Simulation summary

Crystal, Symmetry, Case, Method, Remark, Result, experimental value
orthorhombic Ca8Rh3Au2, "Cmmm, No. 65", -, r²SCAN, -, electron occupation of the 4d subshell per rhodium atom 9.1; occupied Rh 4d band centre relative to E_F -1.59 eV; electron occupation of the 5d subshell per gold atom 9.9; occupied Au 5d band centre relative to E_F -4.89 eV, -
trigonal ZnS, "P3m1, No. 156", -, PET-OMat-S+D3(BJ) (machine-learned potential), -, heat of formation -0.88 eV per atom, "ZnS (F-43m): formation enthalpy -205.98 kJ/mol (298 K, more stable of two crystalline forms)"
monoclinic Y6Rh2S, "P21/c, No. 14", -, r²SCAN, -, minimum yttrium–sulfur bond distance d_min 2.68 Å; minimum yttrium–rhodium bond distance d_min 2.75 Å, -
rhombohedral Cs2Ni3PdF12, "R-3m, No. 166", -, r2SCAN+U, -, Θ_CW -52 K, -
orthorhombic SrTiO3, "Imma, No. 74", "missing O atom (VO), Wyckoff site 8g, x = 0.25, y = 0.51, z = 0.25, growth conditions minimizing the defect's E_form", r2SCAN with HSE06 band edges, "further charges may be stable; By its imaginary polar vibration the perfect crystal would distort at 0 K, and these numbers are for the undistorted form", formation energy in the +2 charge state with the Fermi level at the valence band maximum -6.45 eV; formation energy in the +1 charge state with the Fermi level at the valence band maximum -3.07 eV; formation energy in the 0 charge state with the Fermi level at the valence band maximum 0.32 eV, -
monoclinic Na3BP2O8, "C2/c, No. 15", -, r²SCAN, -, E above hull 0.0 meV atom⁻¹; atomisation energy per atom 5.25 eV per atom; density 2.74 g/cc, "density 2.72 g/cm³ (monoclinic, X-ray density)"
tetragonal KBrF4(100) surface, "I4/mcm, No. 140", -, r2SCAN+rVV10, -, surface ionisation energy 7.47 eV, -
tetragonal EuAl4, "I4/mmm, No. 139", -, r²SCAN, -, partial DOS of Eu 5d states at E_F per eV and Eu atom 0.30; partial DOS of Eu 4f states at E_F per eV and Eu atom 0.26; partial DOS of Al 3p states at E_F per eV and Al atom 0.17, -
cubic Gd3Au3Bi4, "I-43d, No. 220", at a temperature of 600 K, r2SCAN+rVV10, -, 3rd-order/2nd-order force ratio in percent for thermal displacements with classical statistics 29; 4ph percentage of the scattering rate of heat-carrying modes 10; 100 × κ_C/(κ_P + κ_C) 21, -
monoclinic V2WO8, "Cm, No. 8", electrons in the conduction band, HSE06+SOC, -, S at carrier concentration 1e+18 cm⁻³ and T = 900 K -736 uV/K; S at carrier concentration 1e+19 cm⁻³ and T = 900 K -538 uV/K; S at carrier concentration 1e+20 cm⁻³ and T = 900 K -339 uV/K; S at carrier concentration 1e+21 cm⁻³ and T = 900 K -141 uV/K, -
trigonal CeU2O6, "P-3m1, No. 164", -, HSE, -, theoretical band gap in one spin channel 5.34 eV, -
Sc2InAl2N5, Imm2, -, AM05, -, "theoretical direct gap E_g,dir 1.381 eV", -